Simulation summary

Boltzmann equation in PET-MAD, on a structure that the potential relaxed and DFT didn't run on strontium zirconium oxide (Sr6ZrO8) [Fm-3m, #225], temperature: 600 finished: isotropic average of the lattice thermal conductivity κ_l at 600 K from MLP-based BTE calculations = 2.45 W/(m·K), maximum directional lattice thermal conductivity κ_lat at T = 600 K (BTE with MLIP force constants) = 2.45 W/(m·K), LTC in the most thermally resistive direction at 600 K from the phonon Boltzmann equation with MLIP force constants = 2.45 W/(m·K), max/min LTC anisotropy at 600 K (MLIP-BTE) = 1.00, isotropic average of κ_l at 600 K in the absence of isotopic disorder (MLFF-based Boltzmann transport calculation) = 2.45 W/(m·K), MLIP-predicted mean relative line width of the phonon modes at 600 K from the Peierls-Boltzmann equation = 7.02 %